Computed values

Task: estimate the PBEsol result for IrRhNi2 (space group I-4m2).
Answer: C$_{13}$ 218.9 GPa, C$_{33}$ 454.3 GPa, C$_{44}$ 170.2 GPa, Hill-averaged Poisson ratio 0.298, longitudinal wave velocity of the polycrystalline aggregate 5.775 km s⁻¹ and v$_t$ (polycrystal) 3.099 km s⁻¹

Q: What does rVV10 give for BaBi$_2$S$_4$ (space group R$\bar{3}$m)?
A: The C$_{13}$ is 26.86 GPa, the C$_{33}$ is 47.66 GPa, the C$_{44}$ is 24.78 GPa and the Hill-averaged Poisson ratio is 0.271.

Q: What does PBEsol give for NaRhS$_2$ (space group P$\bar{3}$m1)?
A: The C$_{13}$ is 41.43 GPa, the C$_{33}$ is 96.56 GPa, the C$_{44}$ is 28.19 GPa, the Hill-averaged Poisson ratio is 0.283, the longitudinal wave velocity of the polycrystalline aggregate is 5.232 km s⁻¹ and the v$_t$ (polycrystal) is 2.876 km s⁻¹.

Task: estimate the PBEsol result for TiAuIn2 (space group P4/mmm).
Answer: C$_{13}$ 87.54 GPa, C$_{33}$ 164.5 GPa, C$_{44}$ 54.14 GPa, Hill-averaged Poisson ratio 0.318, longitudinal wave velocity of the polycrystalline aggregate 4.073 km s⁻¹ and v$_t$ (polycrystal) 2.104 km s⁻¹

Task: estimate the WC result for CdHfN$_2$ (space group I4$_1$/amd).
Answer: C$_{13}$ 134.5 GPa, C$_{33}$ 210.3 GPa, C$_{44}$ 102.5 GPa, Hill-averaged Poisson ratio 0.292, longitudinal wave velocity of the polycrystalline aggregate 5.458 km s⁻¹ and v$_t$ (polycrystal) 2.960 km s⁻¹

Task: estimate the PBEsol result for PtCo2Ni9 (space group P4/mmm) (at 4 GPa).
Answer: C$_{13}$ 209.8 GPa, C$_{33}$ 345.0 GPa, C$_{44}$ 157.5 GPa, largest local spin magnetic moment μ$_{spin}$ 1.752 μB, Hill-averaged Poisson ratio 0.306 and longitudinal wave velocity of the polycrystalline aggregate 6.097 km s⁻¹

Task: estimate the LDA result for Nb$_2$Pb (space group I4/mmm).
Answer: C$_{13}$ 110.8 GPa, C$_{33}$ 255.6 GPa, C$_{44}$ 87.50 GPa, Hill-averaged Poisson ratio 0.285, longitudinal wave velocity of the polycrystalline aggregate 4.860 km s⁻¹ and v$_t$ (polycrystal) 2.666 km s⁻¹

Task: estimate the PBEsol result for In3Al2P5 (space group I-4m2).
Answer: C$_{13}$ 58.32 GPa, C$_{33}$ 104.3 GPa, C$_{44}$ 47.96 GPa, Hill-averaged Poisson ratio 0.288, Vickers hardness (empirical model) 5.543 GPa and longitudinal wave velocity of the polycrystalline aggregate 5.594 km s⁻¹

Q: What does PBEsol give for HfIr2In (space group I4/mmm)?
A: The C$_{13}$ is 176.2 GPa, the C$_{33}$ is 346.6 GPa, the C$_{44}$ is 117.9 GPa, the unscreened plasma energy averaged over polarisation directions is 5.312 eV, the free-carrier plasma energy in the ab plane is 2.455 eV and the c-axis unscreened plasma energy is 8.521 eV.

Q: What does r2SCAN+rVV10 give for HfSSe (space group P6$_3$mc)?
A: The C$_{13}$ is 8.67 GPa, the C$_{33}$ is 35.31 GPa, the C$_{44}$ is 7.46 GPa and the Hill-averaged Poisson ratio is 0.240.

Q: What does PBEsol give for ScZn$_2$Al (space group P4/mmm)?
A: The C$_{13}$ is 67.32 GPa, the C$_{33}$ is 125.5 GPa, the C$_{44}$ is 70.32 GPa, the unscreened plasma energy averaged over polarisation directions is 6.110 eV, the free-carrier plasma energy in the ab plane is 5.872 eV and the c-axis unscreened plasma energy is 6.559 eV.

Task: estimate the PBEsol result for ordered Na$_{0.5}$Li$_{1.5}$Se (space group P$\bar{4}$m2).
Answer: C$_{13}$ 18.42 GPa, C$_{33}$ 60.99 GPa, C$_{44}$ 15.80 GPa, Hill-averaged Poisson ratio 0.259, longitudinal wave velocity of the polycrystalline aggregate 4.508 km s⁻¹ and v$_t$ (polycrystal) 2.571 km s⁻¹